| Compound | Symmetry | Method | Result | expt. |
|---|---|---|---|---|
| SrO2 | C2/c | r²SCAN | heat capacity at constant volume (50 K) 12.0 J/(mol K); heat capacity at constant volume (100 K) 33.3 J/(mol K); heat capacity at constant volume (200 K) 54.3 J/(mol K); heat capacity at constant volume (298 K) 62.4 J/(mol K); heat capacity at constant volume (600 K) 70.8 J/(mol K); heat capacity at constant volume (1000 K) 73.2 J/(mol K) | SrO2 (I4/mmm): heat capacity 16.5 cal/(mol K) (298.15 K) |
| RhPtGa4 | P4/mmm | r²SCAN | E_hull 52 meV atom⁻¹; atomisation energy per atom 4.30 eV per atom; electronic DOS g(E_F) 0.39 per eV per atom; band-structure Sommerfeld coefficient γ_band 5.46 mJ/(mol K²); theoretical density 9.37 g/cm^3; heat of formation with spin-orbit effects included -0.543 eV per atom | - |